Computed values

Task: estimate the r2SCAN with HSE06 band edges result for the AlW/ZrO2 interface (remark: a learned potential made the glass; doubtful).
Answer: E_F − E_v at the interface 4.277 eV